Calculated properties

At the DFT-r2SCAN level, NaBeAsO4 [I-4] shows a mh (∥ ab) of 3.3 m₀ and a hole effective mass along the c axis of 2.5 m₀.